DFT results

Compound  Space group  Theory  Electron DOS effective mass [m_0]  Effective density of states in the conduction band at 300 K [cm⁻³]  Energy of the next same-spin conduction band above the lowest conduction band [eV]  Exchange splitting between the conduction band minima of the two spin channels [eV]  m_h* (DOS) [m_0]  N_v at 300 K [cm⁻³]
CeMgInCl6  P-31c  r2SCAN+U  34  5e+21  0.00  0.83  23  2.8e+21